CuAu-ordered GaAlN<sub>2</sub>(112) surface [No. 115] by r2SCAN → surface energy γ 2.28 J/m²
ZrNi<sub>4</sub>In(110) surface [No. 216], non-spin-polarized by PBEsol → surface energy γ 2.05 J/m²
Tb5BiTe5 [C2/m], (010) surface by r²SCAN+rVV10 → surface energy γ 0.55 J/m²
YMnAlO5 [Pbam], (101) surface, ending in half a plane of O over half a plane of Al, half a plane of Al, YO4, half a plane of O and 2 Mn by r²SCAN+U → surface energy γ 1.65 J/m²
Co<sub>7</sub>Ni<sub>2</sub>(10-10) surface [No. 162] by r2SCAN → surface energy γ 2.59 J/m²
Ni<sub>6</sub>CuGa(001) surface [No. 123] by r2SCAN → surface energy γ 2.12 J/m²
MgAl<sub>5</sub>O<sub>8</sub>(311) surface [No. 216] by r2SCAN (remark: perhaps lowered by a distortion) → surface energy γ 0.27 J/m²
InGa<sub>4</sub>Sb<sub>5</sub>(310) surface [No. 36] by r2SCAN → surface energy γ 0.47 J/m²